Calculated properties

According to r2SCAN+rVV10, Ba3Sb3Ti (Cmce, orthorhombic) has a largest magnetic moment from the spin density integrated over an atomic sphere of 0.34 Bohr magnetons and a relative energy of the lowest-lying non-altermagnetic spin structure (lowest altermagnet taken as zero) of -9.7 meV per magnetic atom.
At the DFT (r2SCAN) level, Fe2LiN3Ra2 (C2/c, monoclinic) shows a largest magnetic moment from the spin density integrated over an atomic sphere of 2.54 Bohr magnetons and a relative energy of the lowest-lying non-altermagnetic spin structure (lowest altermagnet taken as zero) of -358 meV per magnetic atom.
At the r2SCAN+U+rVV10 level, Cu2Br3F (C2/m) shows a largest magnetic moment from the spin density integrated over an atomic sphere of 0.61 Bohr magnetons.
At the DFT (r2SCAN) level, Ta5MnRu4 (P4/mmm) shows a largest magnetic moment from the spin density integrated over an atomic sphere of 0.13 Bohr magnetons.